Calculated properties

Task: estimate the r2SCAN result for Ba3Sb2P4 in P4/mmm.
Answer: unit cell volume 303.9 Å³, number of atoms in the cell 9 and volume per atom 33.77 Å³